Calculated properties

Q: What does r²SCAN give for LiWO3 [R3c]?
A: The V/N is 10.4 Å^3/atom.

Q: What does rev-vdW-DF2 give for orthorhombic LuSCl [Pmmn]?
A: The crystal density is 5.30 g cm⁻³ and the decomposition energy ΔEd (compound minus competing phases) is -9 meV/atom.

Task: estimate the r²SCAN result for monoclinic IrBS₃ [C2/m].
Answer: net spin moment 0.00 μB per atom

Task: estimate the HSE result for rhombohedral ScCd₂CuTe₄ [R-3m].
Answer: calculated band gap 1.63 eV

Q: What does PET-OMat-S+D3(BJ) (machine-learned potential) give for zinc-blende InP [F-43m] (-2% uniaxial strain along [111])?
A: The lowest ω_opt(Γ) (< 0 if imaginary) is 299.8 cm⁻¹.

Q: What does r²SCAN+rVV10 give for orthorhombic SiHF [Pnma]?
A: The E_f is -1.25 eV/atom.

Q: What does r²SCAN give for Rb2PdCr9S16 [P1]?
A: The crystal density is 3.91 g cm⁻³, the decomposition energy ΔEd (compound minus competing phases) is 23 meV/atom and the atomisation energy per atom is 4.08 eV/atom.

Q: What does r²SCAN give for hexagonal V₂B₂P [P-6m2]?
A: The crystal density is 5.23 g cm⁻³, the atomisation energy per atom is 5.88 eV/atom and the total density of states (TDOS) at EF is 0.452 per eV per atom.

Task: estimate the GGA-PBEsol result for cubic RuW₃ [Pm-3m].
Answer: crystal density 17.79 g cm⁻³, mean nearest-neighbour distance 2.782 Å, cell length a 3.935 Å and mean distance d_avg of the 12 nearest atoms from the Ru site 2.782 Å

Task: estimate the GGA-PBEsol result for tetragonal Al₂Ni₂Ca [I4/mmm].
Answer: V/N 16.3 Å^3/atom

Q: What does r²SCAN+rVV10 give for tetragonal VAg₂KS₄ [I-42m]?
A: The E_f is -0.77 eV/atom.

Task: estimate the GGA-PBEsol result for Li4Zn4AsP3 [P-43m].
Answer: bulk modulus B0 68 GPa

Task: estimate the GGA-PBEsol result for CaAgCd [Pnma].
Answer: V/N 23.4 Å^3/atom

Q: What does r²SCAN+U give for brownmillerite Fe₂Ca₂O₅?
A: The calculated band gap is 2.21 eV.

Q: What does r²SCAN+rVV10 give for rhombohedral GdNa₃Cl₆ [R-3] (remark: the magnetic order is undecided)?
A: The net spin moment is 0.70 μB per atom.

Q: What does r²SCAN give for Heusler PbPd₂U?
A: The crystal density is 13.10 g cm⁻³, the decomposition energy ΔEd (compound minus competing phases) is 51 meV/atom, the atomisation energy per atom is 4.56 eV/atom and the total density of states (TDOS) at EF is 0.94 per eV per atom.